1. VRh (space group Cmmm): HSE06 cell volume V 105.8 Å³, number of atoms in the cell 8
2. CuInSn3S8 (space group R3m): r2SCAN+rVV10 cell volume V (hexagonal axes) 849.8 Å³, number of formula units Z 3
3. InAlAsBi (space group R3m): r2SCAN+D3(BJ) cell volume V (hexagonal axes) 357.3 Å³, number of formula units Z 3
4. HfIr2B2 (space group Fddd): r2SCAN cell volume V 543.6 Å³, number of atoms in the cell 40
5. Zr4N2AsSb (space group P-6m2): LAK cell volume V 137.3 Å³, number of atoms in the cell 8
6. Ba2AsH (space group P4/nmm): r2SCAN+rVV10 cell volume V (8 atoms) 226.6 Å³, volume per atom 28.32 Å³
7. LiC (space group R-3m): r2SCAN cell volume V (hexagonal axes) 105.0 Å³, number of atoms in the cell 12
8. MgV2O5 (space group Cmcm): r2SCAN+U cell volume V (Z = 4) 404.2 Å³
9. IrTeBr (space group P3m1): LDA cell volume V (3 atoms) 71.65 Å³, volume per atom 23.88 Å³
10. Y15Ag16BiSe32 (space group P1): HSE06 cell volume V 1610 Å³, number of atoms in the cell 64
11. CuCoIn2Se5 (space group P1): r2SCAN+rVV10 cell volume V (Z = 8) 1661 Å³
12. CsDyZnTe3 (space group Cmcm): revTPSS cell volume V (24 atoms) 870.7 Å³
13. FePb2TaO6 (space group I4/m): PBEsol (remark: not the ground state) cell volume V (20 atoms) 252.6 Å³
14. NiAs (space group Fm-3m): PET-OMat-S (machine-learned potential) cell volume V (8 atoms) 118.8 Å³
15. SbSO (space group I4/mmm): SevenNet-0 (machine-learned potential) cell volume V (Z = 4) 211.8 Å³
16. NdCrAsO (space group P4/nmm): r2SCAN cell volume V (8 atoms) 145.1 Å³, volume per atom 18.14 Å³
17. Cr3(PO4)2 (space group P-1): r2SCAN+U cell volume V 154.8 Å³, number of atoms in the cell 13
18. BaCu3 (space group P-3): r2SCAN cell volume V 188.8 Å³, number of formula units Z 2
19. La2MgRuO6 (space group R-3): r2SCAN cell volume V (hexagonal axes) 367.5 Å³, number of formula units Z 3
20. Zr2PdNiCu2In2 (space group P-4m2): PET-OMat-S (machine-learned potential) cell volume V 134.2 Å³, number of atoms in the cell 8
21. Sr2Pd2Au2SiGe3 (space group C2): LDA cell volume V 387.2 Å³, number of formula units Z 2, volume per atom 19.36 Å³
22. WRuNi2 (space group I4/mmm): PBEsol cell volume V 98.93 Å³, number of atoms in the cell 8
23. ordered MgTe0.75S0.25 (space group Cm): r2SCAN cell volume V 489.1 Å³, number of atoms in the cell 16
24. ordered GaAs0.75Sb0.25 (space group Amm2): vdW-DF-C09 cell volume V (16 atoms) 396.4 Å³
25. Zn2AlTaN4 (space group Pm): HSE06 cell volume V (8 atoms) 86.64 Å³
26. GdAgGa2Al (space group I-4m2): PET-OMat-S (machine-learned potential) cell volume V (Z = 2) 196.5 Å³, volume per atom 19.65 Å³
27. ScNi4Au (space group F-43m): r2SCAN cell volume V 308.2 Å³, number of formula units Z 4
28. RuCoPtNi (space group Pmmm): PBEsol cell volume V 49.63 Å³, number of atoms in the cell 4
29. AgRh3Ni4Pt (space group Cm): HSE06 (remark: doubtful: the cell isn't fully relaxed) cell volume V 244.8 Å³, number of atoms in the cell 18, volume per atom 13.60 Å³
30. Na2ZnCl4 (space group Cmmm): r2SCAN cell volume V 331.0 Å³, number of formula units Z 2
31. CuZnGaTe3 (space group Cm): r2SCAN cell volume V 333.2 Å³, number of atoms in the cell 12
32. TiPdGe (space group Pnma): PBEsol cell volume V 182.1 Å³, number of formula units Z 4, volume per atom 15.17 Å³